First-principles data

Calculations on alpha-NaFeO2-type potassium bismuth sulfide with HSEsol yield a unit cell volume (hexagonal axes) of 315.5 Å³ and a number of formula units Z of 3.
With PET-MAD (a learned potential that was trained on r2SCAN), at its own relaxed structure and not DFT's, we obtain for half-Heusler TiPtSn a unit cell volume (Z = 4) of 237.1 Å³.
With r2SCAN+rVV10, we obtain for Pb4Cd2O4BrCl3 in P1, #1 a unit cell volume of 305.0 Å³ and a number of formula units Z of 1.
Calculations on In2GaAl3P6 in Cm, #8 with PET-OMat-S+D3(BJ) (machine-learned potential) yield a volume of the unit cell (24 atoms) of 524.4 Å³.
Calculations on Be2ZnSe2Te in I-4m2, #119 with PBEsol yield a unit cell volume (Z = 2) of 244.2 Å³.
With r2SCAN, we obtain for Cs3Ag3P2 in R-3m a cell volume V (hexagonal axes) of 764.2 Å³, a number of formula units Z of 3 and a volume per atom of 31.84 Å³.
Calculations on YAl2N3 in Cm, #8 with PBE yield a volume of the conventional unit cell of 308.2 Å³ and a number of atoms in the cell of 24.
Calculations on inverse perovskite Ca3PbO with LDA yield a unit-cell volume of 106.9 Å³ and a number of formula units Z of 1.
Calculations on Ge2N2O in I4/mmm, #139 with LDA yield a unit cell volume (Z = 2) of 133.8 Å³.
With PBEsol, we obtain for Y2GaGe in Amm2, #38 a unit cell volume of 180.2 Å³ and a number of atoms in the cell of 8.
With MACE-MPA-0 (machine-learned potential), we obtain for Ge2SnN4 in Pm a volume of the unit cell of 196.5 Å³, a number of atoms in the cell of 14 and a volume per atom of 14.04 Å³.
With r2SCAN, we obtain for BiCuZrS4 in Imma, #74 a unit cell volume (28 atoms) of 625.0 Å³.
With LDA, we obtain for BiSbS3 in C2/m, #12 a unit cell volume of 464.5 Å³, a number of atoms in the cell of 20 and a volume per atom of 23.22 Å³.
With r2SCAN, we obtain for CsMgZn3P3 in Pmm2, #25 a conventional cell volume (Z = 1) of 178.3 Å³ and a volume per atom of 22.29 Å³.
With PBEsol, we obtain for NbRuSi in I4mm a unit-cell volume of 85.03 Å³ and a number of formula units Z of 2.
Calculations on VRuSi in P63/mmc, #194 with r2SCAN yield a unit-cell volume of 77.45 Å³ and a number of atoms in the cell of 6.
With MS-PBEl, we obtain for W3Ir5 in Amm2, #38 a conventional cell volume of 231.4 Å³ and a number of atoms in the cell of 16.
Calculations on K3Np(PO4)2 in P21/m with r2SCAN+U yield a unit cell volume of 404.0 Å³ and a number of formula units Z of 2.
Calculations on Fe2Co3 in R-3m, #166 with EAM (force field) yield a conventional cell volume (hexagonal axes) of 169.5 Å³, a number of atoms in the cell of 15 and a volume per atom of 11.30 Å³.
With rev-vdW-DF2, we obtain for LiFeH4 in Cmmm, #65 a unit-cell volume (12 atoms) of 89.48 Å³ and a volume per atom of 7.457 Å³.
With r2SCAN+U+rVV10, we obtain for V2O3F3 in Cm, #8 a volume of the unit cell (Z = 2) of 184.3 Å³.
Calculations on Ag2In in Fd-3m, #227 with HSE06 yield a volume of the unit cell (24 atoms) of 491.0 Å³ and a volume per atom of 20.46 Å³.
With PBEsol, we obtain for LiCuAs in F-43m, #216 a cell volume (Z = 4) of 177.5 Å³ and a volume per atom of 14.79 Å³.
Calculations on RuPd2Ni3Si3 in Amm2, #38 with PBEsol yield a unit cell volume of 220.0 Å³, a number of formula units Z of 2 and a volume per atom of 12.22 Å³.
Calculations on Au2Ni3Sn2 in Cm, #8 with PBE yield a conventional cell volume of 237.6 Å³ and a number of atoms in the cell of 14.
Calculations on H2Mg2O3 in P-3m1, #164 with rVV10 yield a volume of the conventional unit cell of 61.14 Å³ and a number of atoms in the cell of 7.
With MACE-MPA-0 (machine-learned potential), we obtain for Sr2HfSnO6 in P4/mmm, #123 a unit cell volume of 140.0 Å³ and a number of formula units Z of 1.
With SevenNet-l3i5 (machine-learned potential), we obtain for Sr2CuNi3As4 in C222, #21 a unit cell volume (Z = 2) of 368.6 Å³ and a volume per atom of 18.43 Å³.
With PET-MAD-S 1.6 (machine-learned potential), we obtain for R8 germanium a unit-cell volume (hexagonal axes) of 502.5 Å³ and a number of atoms in the cell of 24.
With r2SCAN+rVV10, we obtain for RaTaO2N in P4/mmm, #123 a conventional cell volume (Z = 1) of 70.70 Å³.
With r2SCAN, we obtain for Li4Cu3Ge2C6 in P3, #143 a unit cell volume of 193.4 Å³, a number of atoms in the cell of 15 and a volume per atom of 12.89 Å³.
Calculations on MnP-type tungsten phosphide with LDA yield a unit-cell volume of 112.6 Å³, a number of formula units Z of 4 and a volume per atom of 14.07 Å³.